Calculated properties

LaY₂Sn (Cmcm, no. 63); DFT (r2SCAN); elastic constant (C44): 26.1 GPa; elastic constant (C55): 41.5 GPa; elastic constant (C66): 25.3 GPa
Li₇CoN₄ (P4₂/nmc, no. 137); DFT (r2SCAN); energy above hull: 0.0 meV/atom; cohesive energy: 3.34 eV/atom; density: 2.56 g/cm³
Sr2CdZnO2Se2 (P3m1), neutral Sr vacancy, site 1b at 1/3 2/3 0.48, Sr-rich; DFT (r2SCAN); unrelaxed formation energy: 9.12 eV
AuTaS2 (P63/mmc); DFT (r2SCAN); mean Bader charge (Au): 0.17 e; mean Bader charge (Ta): 1.64 e; mean Bader charge (S): -0.90 e
HgZn2Te3 (Cc), at 300 K; r²SCAN+rVV10; frequency below which heat is carried (50%): 19 cm-1; frequency below which heat is carried (90%): 76 cm-1
LiY₄Se₅ (I4/m, no. 87); DFT (r2SCAN); electrons per atom (filled shells, Y 4d): 2.1; electrons per atom (filled shells, Se 4p): 4.7; band centre from the Fermi level (filled shells, Se 4p): -4.87 eV
RuRhZnGe (F-43m); DFT (r2SCAN); calculated band gap: 0.00 eV
AgFeBr4 (P-42c); r²SCAN+U+rVV10; mean electron mass: 18.00 electron masses
gamma0-lithium magnesium orthosilicate, mobile holes (h⁺); r²SCAN with spin–orbit coupling (remark: The holes are so heavy that they may hop rather than move in bands, which the calculation assumes); highest power factor over relaxation time (300 K): 12 ×10¹⁰ W/(m K² s); highest power factor over relaxation time (600 K): 14 ×10¹⁰ W/(m K² s); highest power factor over relaxation time (900 K): 13 ×10¹⁰ W/(m K² s)
ZrPd₂Ga (Fm3̄m, no. 225); PET-OMat-S (machine-learned potential); lowest optical phonon at the zone centre (negative if imaginary): 55.20 cm⁻¹
ordered In₀.₂₅Al₀.₇₅Sb (P4̄3m, no. 215), electrons as charge carriers; HSE06 with spin–orbit coupling; Seebeck coefficient at 900 K (doping 1e+18 per cm³): -608 μV/K; Seebeck coefficient at 900 K (doping 1e+19 per cm³): -415 μV/K; Seebeck coefficient at 900 K (doping 1e+20 per cm³): -252 μV/K; Seebeck coefficient at 900 K (doping 1e+21 per cm³): -135 μV/K
Ni₅In (Cmmm, no. 65), spins alternating (100) planes; DFT (PBEsol); volume: 11.7 Å³ per atom
LaY₇O₁₂ (C2/c, no. 15), oxygen interstitial (Oᵢ); hybrid DFT (HSE06); transition level above valence band (+1/0): 0.49 eV; transition level below conduction band (+1/0): 5.08 eV; transition level above valence band (0/-2): 1.96 eV; transition level below conduction band (0/-2): 3.61 eV
SrLaCo₂N₂ (P4̄m2, no. 115); PET-OMat-S (machine-learned potential); elastic constant C44: 32.88 GPa; Poisson's ratio (Hill average): 0.317; longitudinal speed of sound in a polycrystal: 5.395 km/s; transverse speed of sound in a polycrystal: 2.793 km/s; elastic Debye temperature: 365.9 K
CuAl (Pmma, no. 51); DFT (r2SCAN); interband ε2 (3 eV): 16; interband ε2 (5 eV): 5.6
4H silicon carbide (112̄0)/orthorhombic indium(I) bromide (010) stack, fit 2; r²SCAN+rVV10; work of separation: 1.09 J/m²; shortest distance across: 2.32 Å; interface dipole: 1.16 eV
YCoZn₄ (F4̄3m, no. 216); DFT (r2SCAN); nearest neighbours (Zn–Zn): 2.52 Å; nearest neighbours (Co–Zn): 2.98 Å; nearest neighbours (Y–Zn): 2.98 Å
AuPS₄ (P1̄, no. 2); HSE06 with spin–orbit coupling; undoped Seebeck coefficient with scattering by density of states (900 K): -112 μV/K
Zn₄As₂P (Fd3̄m, no. 227); DFT (r2SCAN); interband ε2 (0.5 eV): 1.2; interband ε2 (0.75 eV): 7.8; interband ε2 (1 eV): 20; interband ε2 (1.25 eV): 20; interband ε2 (1.5 eV): 10; interband ε2 (2 eV): 5.4
Ga₅Al₃Te₃Se₅ (P3m1, no. 156); HSE06+D3; calculated smallest direct gap: 1.265 eV; hole mass (harmonic mean over directions): 0.288 m_e
PtSn2Bi2Se2 (C2/m); r²SCAN+rVV10; states at the Fermi level per eV per atom of its element (Pt 5d): 0.14; states at the Fermi level per eV per atom of its element (Sn 5s): 0.025; states at the Fermi level per eV per atom of its element (Sn 5p): 0.46; states at the Fermi level per eV per atom of its element (Bi 6s): 0.038; states at the Fermi level per eV per atom of its element (Bi 6p): 0.47; states at the Fermi level per eV per atom of its element (Se 4p): 0.33
a-InZnGeOx (In:Zn:Ge = 45:32:23); r²SCAN+rVV10 (remark: a learned potential made the glass; this method failed its lab check; its conductivities tend to be low); Allen-Feldman thermal conductivity (100 K): 0.424 W/(m K); Allen-Feldman thermal conductivity (150 K): 0.543 W/(m K); Allen-Feldman thermal conductivity (200 K): 0.621 W/(m K); Allen-Feldman thermal conductivity (250 K): 0.673 W/(m K); Allen-Feldman thermal conductivity (400 K): 0.752 W/(m K); Allen-Feldman thermal conductivity (500 K): 0.775 W/(m K)
a-Hf-Al-Zr-La-O-N (cation ratio Hf:Al:Zr:La = 50:26:15:9, N/(N+O) = 0.31); r²SCAN+rVV10 (remark: a learned potential made the glass; this method failed its lab check; its conductivities tend to be low); Allen-Feldman thermal conductivity (600 K): 0.939 W/(m K)
FrRb₂Ag₃As₂ (R3̄m, no. 166), on the lattice of FrRb2Ag3Sb2; PET-MAD-S 1.6 (machine-learned potential) (remark: without LO-TO splitting); top optical phonon: 209 cm⁻¹
BaIrRhO6 (P312), -0.5% uniaxial strain along [0001]; DFT (r2SCAN); lowest optical phonon at the zone centre (negative if imaginary): 86.29 cm⁻¹
Rb₃Y₂NpSe₆ (C2/m, no. 12); r²SCAN+rVV10; sizes of spin moments (with spin-orbit coupling, Np): 3.58 μB
Ni₂AgCuIn₂ (P3m1, no. 156), -1% biaxial strain in the (11-20) plane; SevenNet-l3i5 (machine-learned potential); volume: 15.5 Å³ per atom
Y₂GeTe₄ (R3̄m, no. 166); r²SCAN+rVV10; shear modulus: 19 GPa; Young's modulus: 47 GPa
CuCoF₅ (Immm, no. 71); r²SCAN+U; net moment: 0.00 μB per atom
B6Sb (R-3m); r²SCAN+rVV10; bulk modulus: 170 GPa
V₂O₃F (C2, no. 5); r²SCAN+U; net moment: 0.50 μB per atom
MnWO4 (P2/c), at 600 K; r²SCAN+U; lattice thermal conductivity within one 100 nm grain (a): 2.4 W/(m K); lattice thermal conductivity within one 100 nm grain (b): 1.7 W/(m K); lattice thermal conductivity within one 100 nm grain (c): 3.5 W/(m K)